Sr2BeP2 in Cmc2_1, #36, (100) face, 3.9 Å film | HSE06 (remark: doubtful: it includes the strain energy of another functional's geometry) | γ_surf 0.62 J/m2